According to r²SCAN+U shifted to the HSE06 gap, CoYB5O10 (space group No. 14) has a refractive index at 589 nm (at 13° from a) of 1.74, a refractive index at 589 nm (along b) of 1.77 and a refractive index at 589 nm (at 53° from c) of 1.78. At the r²SCAN+rVV10 level, La2SnSe4 (space group C2/m) shows an energy above hull of 146 meV/atom, a cohesive energy of 4.92 eV/atom, a density of 5.27 g/cm³ and a formation energy with spin-orbit coupling of -1.670 eV/atom. At the PET-OMAD-S (machine-learned potential) level, Sc4S2TeSeH4 (space group No. 12) shows a lowest optical phonon at the zone centre (negative if imaginary) of 61.51 cm⁻¹. At the DFT (r2SCAN) level, MgLaCa (space group No. 129) shows a net magnetic moment of 0.06 μB per atom. At the DFT (PBEsol) level, CoPt12Re3 (space group No. 123) shows a net magnetic moment of 0.15 μB per atom. At the DFT (r2SCAN) level, YW2Si2C (space group P4/mmm) shows a nearest neighbours (W–C) of 2.10 Å, a nearest neighbours (Si–Si) of 2.33 Å and a nearest neighbours (Y–C) of 2.66 Å. At the DFT (r2SCAN) level, TaCrBa2S6 (space group No. 225) shows a formation energy of -1.61 eV per atom. According to DFT (r2SCAN), TiRuRhZn (space group P4mm) has a mean Bader charge (Ti) of 1.49 e, a mean Bader charge (Ru) of -0.91 e, a mean Bader charge (Rh) of -0.90 e and a mean Bader charge (Zn) of 0.31 e. At the r²SCAN+rVV10 with HSE06 band edges level, an In vacancy defect (v_{In}) in CuAu-ordered AlInAs2 (space group No. 115) shows an emission width at 300 K (electron capture at charge -1) of 0.27 eV. At the DFT (r2SCAN) level, Sn3In8Ag2 (space group No. 12) shows a plasma frequency of 4.54 eV, a rms Fermi velocity of 7.59 ×10⁵ m/s, a resistivity times mean free path of 19.4 ×10⁻¹⁶ Ω m², a lowest plasma frequency of 4.18 eV, a highest plasma frequency of 5.02 eV and a resistivity times mean free path along best axis of 17.3 ×10⁻¹⁶ Ω m². At the DFT (r2SCAN) level, the S–Zn complex (S_{P}–Zn_{Ga}) in zinc-blende GaP shows a binding energy (positive if they attract) (S_P(+1) + Zn_Ga(-1) → S_P–Zn_Ga(0)) of 0.60 eV. At the hybrid DFT (HSE06) level, SnSi2N4 (space group No. 6) shows a calculated widest gap near the Fermi level of 3.615 eV and a calculated gap between filled and empty levels of 3.615 eV.